Computed values

compound & symmetry & theory & lattice thermal conductivity along a at 300 K by the Boltzmann equation in HSE06 [W/(m K)] & lattice thermal conductivity along b at 300 K by the Boltzmann equation in HSE06 [W/(m K)] & lattice thermal conductivity along c at 300 K by the Boltzmann equation in HSE06 [W/(m K)] & free path beyond which half of the heat is carried at 300 K by the Boltzmann equation in HSE06 [nm] & mean lattice thermal conductivity with one isotope of each element at 300 K by the Boltzmann equation in HSE06 [W/(m K)] & share of the heat-carrying phonons' scattering that is by four-phonon collisions at 300 K by the Boltzmann equation in HSE06 [%] \\
\hline
Ag$_2$GaAlO$_4$ & P-3m1 & HSE06 & 25.87 & 25.87 & 26.05 & 41.0 & 26.36 & 12.1 \\